BaHfLa3O12ScY2 (P21, monoclinic) by DFT-r2SCAN -> calculated density 6.52 g cm⁻³, energy above the convex hull of competing phases 24 meV/atom, cohesive energy per atom 7.06 eV atom⁻¹
KLiDy2Mo4O16 (C2/c) by r²SCAN+rVV10 -> calculated density 5.46 g cm⁻³, energy above the convex hull of competing phases -13 meV/atom
CHfV2 (I4/mmm, tetragonal) by DFT-r2SCAN -> calculated density 8.88 g cm⁻³, energy above the convex hull of competing phases 65 meV/atom, cohesive energy per atom 6.31 eV atom⁻¹, DOS at the Fermi level 0.77 per eV per atom
amorphous Si-Y-O-N (cation ratio Si:Y = 73:27, N/(N+O) = 0.25) by a learned potential -> mass density (ρ) 3.328 g cm⁻³, total atomic number density 75.872 atoms/nm³, average cation coordination number 4.663
amorphous indium tin gallium oxide (In0.58Sn0.3Ga0.12O1.65) by r²SCAN+rVV10 (remark: a learned potential made the glass) -> mass density (ρ) 6.602 g cm⁻³, elastic modulus (E) 109.481 GPa, average cation coordination number 5.556, bond length averaged over all bonds 2.098 Å, energy of formation ΔE_f -1.795 eV atom⁻¹
Ge5Se6 (C2/m) by DFT-r2SCAN -> calculated density 5.54 g cm⁻³, energy above the convex hull of competing phases 113 meV/atom, cohesive energy per atom 3.29 eV atom⁻¹, DOS at the Fermi level 0.38 per eV per atom
Bi2Co2Pd (I4/mmm, tetragonal) by DFT-r2SCAN -> calculated density 11.21 g cm⁻³, energy above the convex hull of competing phases 398 meV/atom, cohesive energy per atom 3.35 eV atom⁻¹, DOS at the Fermi level 0.56 per eV per atom
AgBa2F12Ni3 (C2/m, monoclinic) by r²SCAN+U -> calculated density 5.12 g cm⁻³
amorphous Al0.7Si0.25Zr0.05Ox by r²SCAN+rVV10 (remark: a learned potential made the glass) -> mass density (ρ) 3.02 g cm⁻³
amorphous Ta0.75Ba0.17Hf0.08Ox by r²SCAN+rVV10 (remark: a learned potential made the glass) -> mass density (ρ) 7.549 g cm⁻³, elastic modulus (E) 80.856 GPa, average cation coordination number 6.208, bond length averaged over all bonds 2.178 Å, energy of formation ΔE_f -3.168 eV atom⁻¹
Ti2Fe (I4/mcm) by DFT-r2SCAN -> calculated density 5.43 g cm⁻³, cohesive energy per atom 4.68 eV atom⁻¹, DOS at the Fermi level 1.09 per eV per atom
amorphous As–Te–Se (11 at.% As, 28 at.% Te and 61 at.% Se) by r²SCAN+rVV10 -> mass density (ρ) 4.861 g cm⁻³, CN_avg 2.194, bond length averaged over all bonds 2.522 Å